Simulation summary

face-centered cubic ruthenium was studied in EAM (force field), where its unit cell volume equals 57.25 Å³ and its number of atoms in the cell equals 4.

MnNbGaC in P-6m2 was studied in DFT-r2SCAN, where its unit cell volume equals 106.1 Å³ and its number of formula units Z equals 2.

Within r2SCAN+U, Mn8O13F3 in Pm, No. 6 is found to have a unit cell volume (Z = 1) of 240.5 Å³ and a volume per atom of 10.02 Å³.

Within r2SCAN+rVV10, Ba2Ca2BiSbN in I4mm is found to have a unit cell volume (14 atoms) of 435.5 Å³ and a volume per atom of 31.11 Å³.

Within DFT-r2SCAN, Li3LaSb2 in P-3m1, No. 164 is found to have a unit cell volume (Z = 1) of 139.4 Å³.

Within DFT-r2SCAN, Mg3CdSe4 in P-4m2 is found to have a unit cell volume of 215.3 Å³ and a number of formula units Z of 1.

stannite Cu2HgGeTe4 in I-42m was studied in DFT-HSE06, where its unit cell volume (16 atoms) equals 461.1 Å³.

Within SevenNet-l3i5+D3(BJ) (machine-learned potential), HfZrS4 in P-3m1, No. 164 is found to have a unit cell volume of 131.1 Å³ and a number of formula units Z of 1.

Within DFT-PBE, TiNbAl2 in I4/mmm, No. 139 is found to have a unit cell volume (8 atoms) of 131.6 Å³.

Within optB88-vdW, CdGeAsSb in Cc, No. 9 is found to have a unit cell volume of 479.3 Å³, a number of formula units Z of 4 and a volume per atom of 29.96 Å³.

Within SevenNet-0+D3(BJ) (machine-learned potential), Ga4TeSe3 in Pm, No. 6 is found to have a unit cell volume of 207.5 Å³ and a number of formula units Z of 1.

Within DFT-r2SCAN, Pd2Sc2Se3 in R-3m is found to have a unit cell volume (hexagonal axes) of 413.5 Å³ and a number of formula units Z of 3.

ZrS (zirconium monosulfide) in P4/nmm, No. 129 was studied in DFT-PBE, where its unit cell volume equals 71.96 Å³ and its number of atoms in the cell equals 4.

Within PET-OMat-S (machine-learned potential), Ga3InP3As in P1, No. 1 is found to have a unit cell volume of 183.3 Å³ and a number of formula units Z of 1.

Within BLYP, HgCr2Se4 (mercury chromium selenide) in Fd-3m, No. 227 is found to have a unit cell volume (56 atoms) of 1376 Å³ and a volume per atom of 24.57 Å³.

Within rev-vdW-DF2, SnPtSe4 in P2/m, No. 10 is found to have a unit cell volume (6 atoms) of 139.8 Å³.

Within DFT-r2SCAN, BaCa(O2)2 in P-1, No. 2 is found to have a unit cell volume of 90.54 Å³, a number of formula units Z of 1 and a volume per atom of 15.09 Å³.

Within DFT-r2SCAN, Pr4Al3Si5 in Pmm2, No. 25 is found to have a unit cell volume (Z = 1) of 262.3 Å³.

W (tungsten) was studied in PET-OMat-S (machine-learned potential), where its unit cell volume equals 32.33 Å³ and its number of atoms in the cell equals 2.

Zn2SnTe2Se2 in P2 was studied in OFR2, where its unit cell volume (7 atoms) equals 196.0 Å³.

BaMg4 in I4/mmm, No. 139 was studied in DFT-PBEsol, where its unit cell volume equals 309.7 Å³ and its number of formula units Z equals 2.

Within DFT-PBEsol, Sc5GaN6 in Pmmm is found to have a unit cell volume (Z = 1) of 131.2 Å³.

Within DFT-PBEsol, SiP2O7 in P21/c is found to have a unit cell volume (20 atoms) of 189.6 Å³ and a volume per atom of 9.480 Å³.

Within DFT-PBEsol, In2AlAsSb2 in F222 is found to have a unit cell volume (24 atoms) of 575.8 Å³ and a volume per atom of 23.99 Å³.